Calculated properties

| formula | space group | case | method | remark | result | expt. |
|---|---|---|---|---|---|---|
| GaAlN2 | I-42d | silicon incorporated on the gallium sublattice (Si_Ga), in the growth that favours it most | r2SCAN with HSE06 band edges | - | ΔE_f(q = +1) with the Fermi energy at the VBM -2.51 eV; ΔE_f(q = 0) with the Fermi energy at the VBM 1.67 eV | - |
| AuPd2 | Immm | - | GGA-PBEsol | - | compression modulus 194 GPa | - |
| LaRh2Al5 | Immm | - | r²SCAN | - | colour parameter L* 78; CIE a* -1; CIE b* 5; C* (CIELAB color) 5 | - |
| Sr5Rh | Pmma | - | r²SCAN | - | occupation n_4d per Rh atom 9.1; E_F-referenced center of mass of the occupied Rh 4d partial DOS -1.55 eV | - |
| AgGaTe2 | I-42d | - | GLLB-SC | - | calculated E_g 0.81 eV | band gap = 1.32 eV (chalcopyrite, direct) |
| CsNa2Be6(BO3)5 | C2 | conduction electrons | r2SCAN+SOC | - | maximum power factor divided by relaxation time at 300 K 3.2 ×10¹⁰ W/(m K² s); maximum power factor divided by relaxation time at 600 K 8.4 ×10¹⁰ W/(m K² s); maximum power factor divided by relaxation time at 900 K 14 ×10¹⁰ W/(m K² s) | - |
| GeSi5C5Sn | P3m1 | at 10 GPa | GGA-PBEsol | - | lowest q = 0 optical phonon frequency ν_opt (minus sign if imaginary) 57.93 cm^-1 | - |
| WNi2Ru | P4/mmm | - | r²SCAN | - | ⟨q_Bader⟩(W) 0.85 e; ⟨q_Bader⟩(Ni) -0.20 e; ⟨q_Bader⟩(Ru) -0.45 e | - |
| α-gallium nitride | - | nitrogen–manganese complex (N_i–Mn_Ga) | HSE | - | magnetic moment (q = +2) 1 Bohr magnetons; magnetic moment (q = +1) 2 Bohr magnetons; magnetic moment (q = 0) 3 Bohr magnetons; magnetic moment (q = -1) 4 Bohr magnetons | - |
| Ni2MnGeO6 | P-1 | - | r2SCAN+U | - | site magnetic moment (max.) 2.56 Bohr magnetons; μ_0M_s 0.12 T; magnetic energy difference ΔE = E_other − E_FM (lowest-energy other order) -43 meV per magnetic atom | - |
| Rh3Te2 | Cmcm | - | r²SCAN | - | R at λ = 450 nm 55 %; R at λ = 550 nm 51 %; R at λ = 633 nm 54 %; R at λ = 650 nm 55 % | - |
| sodium aluminum tungstate | C2/c | - | r²SCAN | - | average QTAIM atomic volume of Na 8.8 Å³; average QTAIM atomic volume of Al 3.2 Å³; average QTAIM atomic volume of W 11.3 Å³; average QTAIM atomic volume of O 16.5 Å³ | - |
| UOIBr2 | C2/m | - | r2SCAN+rVV10 | - | hole mass along the b-axis 0.46 m₀; hole effective mass at 10 degrees from the crystallographic a direction 34 m₀ | - |
| melt-quenched amorphous ZnO–In2O3–SnO2–SiO2 (59.8 mol% ZnO, 8.7 mol% In2O3, 16.3 mol% SnO2, 15.2 mol% SiO2) | - | - | r2SCAN+rVV10 | a learned potential made the glass; this method failed its lab check; its conductivities tend to be low | κ_AF(600 K) 0.799 W m-1 K-1 | - |
| KNaAmTaO5 | P4/nmm | - | r²SCAN | - | occupation n_5d per Ta atom 2.5; DOS-weighted average of E − E_VBM over occupied Ta 5d states -5.25 eV; occupation n_2p per O atom 4.9; DOS-weighted average of E − E_VBM over occupied O 2p states -3.96 eV | - |
| RbK(BH4)2 | R-3m | - | r²SCAN | - | r.m.s. amplitude of thermal vibration of Rb along the c-axis at T = 298 K 0.169 Å; rms displacement of Rb perpendicular to c at 298 K 0.159 Å; r.m.s. amplitude of thermal vibration of K along the c-axis at T = 298 K 0.159 Å; rms displacement of K perpendicular to c at 298 K 0.164 Å; r.m.s. amplitude of thermal vibration of B along the c-axis at T = 298 K 0.166 Å; rms displacement of B perpendicular to c at 298 K 0.157 Å | - |